CrAsO4 (space group Cmcm, no. 63)
functional: GGA-PBEsol
remark: not the ground state
total magnetization per formula unit: 3.0 μ_B

NdP2 (space group P21/c, no. 14)
functional: r²SCAN
remark: 4f moments left out
magnetic moment per formula unit: 0.00 μB

TlAuF4 (space group P4/m, no. 83)
functional: r²SCAN
total magnetic moment: 0.00 μB/formula unit

U2VO7(PO4) (space group I-4m2)
functional: GGA-PBEsol
total spin moment: 0.00 μB/formula unit

cubic pyrochlore Sc2Ge2O7
functional: HSE
net moment: 0.00 μB/formula unit

Ga2AlAsSe2S (space group Cm, no. 8)
functional: r2SCAN+rVV10
total spin moment per formula unit: 0.00 μB

Li2ZnGe3 (space group Pna21, no. 33)
functional: r²SCAN
magnetic moment: 0.00 μB per formula unit

RuCo4Ni2 (space group I4mm, no. 107)
functional: rVV10
remark: another spin order may be lower
net magnetic moment: 6.50 μB per formula unit

Sr3Zn2 (space group R-3c, no. 167)
functional: r²SCAN
magnetic moment: 0.27 μB/formula unit

La7Pt3 (space group P63mc, no. 186)
functional: r²SCAN
net magnetic moment: 0.00 μB per formula unit

VF4 (space group C2/m)
functional: r2SCAN+U+rVV10
net magnetic moment: 1.0 μB/formula unit

BaLa2SnTe2 (space group Pmmn, no. 59)
functional: r²SCAN
total spin moment: 0.00 μB/formula unit

LaIr3 (space group R-3m, no. 166)
functional: SCAN
magnetic moment: 0.00 μB per formula unit

Ba2Cu2Ga (space group R-3m, no. 166)
functional: r²SCAN
remark: the magnetic order is undecided
total magnetic moment: 0.37 μB/formula unit

CsNaHfTe3 (space group C2/c, no. 15)
functional: r2SCAN+rVV10
total magnetic moment per formula unit: 0.00 μB

Lu3CoO6 (space group Cmc21, no. 36)
functional: PBE+U
remark: another spin order may be lower
magnetic moment: 4.0 μB per formula unit